Computed values

[r2SCAN meta-GGA] PtBeSi (Pnma, No. 62): volume of the conventional unit cell (Z = 4) = 156.4 Å³